Calculated properties

| compound | space group | theory | unit cell volume (hexagonal axes, Z = 3) [Å³] |
|---|---|---|---|
| As1 Au3 Cs1 Rb2 Sb1 | R3m | GGA-PBEsol | 755.8 |